Crystal, Space group, Method, Result
Ni8Pt6Cu, #2, r²SCAN, "sizes of spin moments (with spin-orbit coupling, Ni) 0.87 μB; sizes of spin moments (with spin-orbit coupling, Pt) 0.35 μB; net spin moment (with spin-orbit coupling) 8.47 μB per formula unit"
Pa4PSe2S, #10, r²SCAN, "sizes of spin moments (with spin-orbit coupling, Pa) 0.00 μB; net spin moment (with spin-orbit coupling) 0.00 μB per formula unit"
Cr2FePt9, P4/mmm, r²SCAN, "sizes of spin moments (with spin-orbit coupling, Cr) 3.13 μB; sizes of spin moments (with spin-orbit coupling, Fe) 3.58 μB; net spin moment (with spin-orbit coupling) 11.19 μB per formula unit"
ScHf2Ga2, P4/mbm, r²SCAN, "sizes of spin moments (with spin-orbit coupling, Sc) 0.24 μB; net spin moment (with spin-orbit coupling) 0.96 μB per formula unit"
Pu2Ni17, P63/mmc, r²SCAN, "sizes of spin moments (with spin-orbit coupling, Pu) 4.40 μB; sizes of spin moments (with spin-orbit coupling, Ni) 0.59 μB; net spin moment (with spin-orbit coupling) 0.93 μB per formula unit"
AmCm(PO4)2, #119, r²SCAN, "sizes of spin moments (with spin-orbit coupling, Am) 5.31 μB; sizes of spin moments (with spin-orbit coupling, Cm) 6.31 μB; net spin moment (with spin-orbit coupling) 1.00 μB per formula unit"
TlCoBr4, #2, r²SCAN+U+rVV10, "sizes of spin moments (with spin-orbit coupling, Co) 2.56 μB"
Ac3PuO7, #63, r²SCAN+U, "sizes of spin moments (with spin-orbit coupling, Pu) 2.61 μB; net spin moment (with spin-orbit coupling) 2.84 μB per formula unit"
CaCoIr, Imma, r²SCAN, "sizes of spin moments (with spin-orbit coupling, Co) 1.79 μB"
Tl4PaU3S12, #229, r²SCAN+rVV10, "sizes of spin moments (with spin-orbit coupling, U) 1.07 μB"
MnGeTeO6, #149, r²SCAN+U, "sizes of spin moments (with spin-orbit coupling, Mn) 4.35 μB"
Na3Hg2RhO6, #12, r²SCAN, "sizes of spin moments (with spin-orbit coupling, Rh) 0.83 μB"